{"formula": "Al1 H4 Li1", "sg": "P21212, No. 18", "xc": "r2SCAN", "unit cell volume [Å³]": 99.60, "number of formula units Z": 2}
{"formula": "Cd1 Sn1 Te4 Tl2", "sg": "I-42m, No. 121", "xc": "PBEsol", "conventional cell volume [Å³]": 652.6, "number of atoms in the cell": 16, "volume per atom [Å³]": 40.79}
{"formula": "Ca1 Mo1 O6 Ti1", "sg": "P312, No. 149", "xc": "PBE", "unit cell volume (Z = 1) [Å³]": 117.3}
{"formula": "F8 Pu2 U1", "sg": "C2/m, No. 12", "xc": "r²SCAN+U", "unit cell volume (Z = 2) [Å³]": 402.2}
{"formula": "ThCr2Si2-type SrCo2Si2", "xc": "r²SCAN+rVV10", "volume of the conventional unit cell [Å³]": 162.8, "number of formula units Z": 2}
{"formula": "BaSr3In4P4", "sg": "I4mm", "xc": "PBEsol", "cell volume V [Å³]": 690.0, "number of atoms in the cell": 24}
{"formula": "Mo2 Si6 W1", "sg": "C222, No. 21", "xc": "PET-OMAD-S+D3(BJ) (machine-learned potential)", "unit cell volume [Å³]": 231.0, "number of formula units Z": 2}
{"formula": "Dy1 Mn2 Si2", "sg": "I4/mmm, No. 139", "xc": "TM", "volume of the conventional unit cell (Z = 2) [Å³]": 151.9, "volume per atom [Å³]": 15.19}
{"formula": "As2 Be1 Te1 Y2", "sg": "P-6m2, No. 187", "xc": "r2SCAN", "cell volume [Å³]": 177.7, "number of formula units Z": 1, "volume per atom [Å³]": 29.61}
{"formula": "C15 ScCo2", "xc": "PBEsol", "unit cell volume [Å³]": 311.0, "number of atoms in the cell": 24}
{"formula": "C2 Si1 Ta1", "sg": "P63mc, No. 186", "xc": "PET-OMat-S (machine-learned potential)", "unit cell volume (8 atoms) [Å³]": 99.54}
{"formula": "thortveitite-type Co2P2O7", "xc": "r²SCAN+rVV10", "cell volume V (22 atoms) [Å³]": 234.9}